Calculated properties

Tl₃CrCl₅ (space group C2/c) / r2SCAN+U+rVV10 / cell volume V (36 atoms): 968.4 Å³
Pt4P2O9 (space group Pnma) / DFT-r2SCAN / cell volume V (Z = 4): 754.6 Å³ / volume per atom: 12.58 Å³
ordered Cd₀.₂₅Zn₀.₇₅S₀.₇₅Se₀.₂₅ (space group P1) / MACE-MPA-0 (machine-learned potential) / cell volume V: 180.4 Å³ / number of atoms in the cell: 8 / volume per atom: 22.55 Å³
SrMoF₆ (space group I4/m) / SevenNet-0 (machine-learned potential) / cell volume V: 342.0 Å³ / number of atoms in the cell: 16
PdNi₆In₅ (space group Imm2) / DFT-PBEsol / cell volume V: 392.0 Å³ / number of formula units Z: 2 / volume per atom: 16.33 Å³
La₃Zn₂Ge (space group P4/mmm) / SevenNet-l3i5 (machine-learned potential) / cell volume V (Z = 1): 159.5 Å³
TlGaBi₂ (space group P4/mmm) / DFT-PBEsol / cell volume V: 111.1 Å³ / number of formula units Z: 1 / volume per atom: 27.78 Å³
In₃PAsSb (space group Imm2) / revPBE+D3(BJ) / cell volume V (Z = 2): 354.4 Å³ / volume per atom: 29.54 Å³
Ho₆Lu₂N₇ (space group Fm3̄m) / DFT-r2SCAN / cell volume V: 904.2 Å³ / number of formula units Z: 4 / volume per atom: 15.07 Å³
K₄ZnNiSe₄ (space group C2/m) / DFT-PBEsol / cell volume V: 523.6 Å³ / number of atoms in the cell: 20
Y₂PdPt₂ (space group P4/mbm) / DFT-r2SCAN / cell volume V: 207.8 Å³ / number of formula units Z: 2
NaAsS₂ (space group Cc) / PET-OMat-S (machine-learned potential) / cell volume V (Z = 4): 397.8 Å³ / volume per atom: 24.86 Å³
KSnClI2 (space group P21/m) / rVV10 / cell volume V (Z = 2): 356.9 Å³
Y₂Ag₃ (space group I4/mmm) / GAM / cell volume V (Z = 2): 241.0 Å³ / volume per atom: 24.10 Å³
Cu6TiNbSe8 (space group P-42m) / DFT-r2SCAN / cell volume V: 361.6 Å³ / number of formula units Z: 1 / volume per atom: 22.60 Å³
ScCuPb (space group P6₃mc) / HSE12 / cell volume V: 120.5 Å³ / number of atoms in the cell: 6 / volume per atom: 20.08 Å³